Calculated properties

formula & space group & system & functional & remark & result \\
\hline
HfS3 & P21/m & P on S's site, site 2e at 0.03 0.25 0.83, in the growth that favours it most & r2SCAN+rVV10 with HSE06 band edges & - & formation energy with Fermi level in mid gap 2.10 eV \\
LaPuN2I & P21/m & - & r2SCAN shifted to the HSE06 gap & - & computed onset above band gap 0.00 eV; onset of direct absorption at 10 per μm 2.07 eV; efficiency of an ideal solar cell 0.5 μm thick by direct absorption 23.3 % \\
Si$_{2}$(CN$_{2}$)N$_{2}$ & Aea2 & Mo interstitial (Mo$_{i}$) & DD-RSH-CAM & - & transition level above valence band (+3/+2) 1.77 eV; transition level below conduction band (+3/+2) 5.69 eV \\
ordered La$_{3}$Zn$_{2}$Al$_{0.5}$Ga$_{0.5}$ & I4/mmm & - & OFR2 & doubtful: it includes the strain energy of another functional's geometry & energy of formation -0.36 eV per atom \\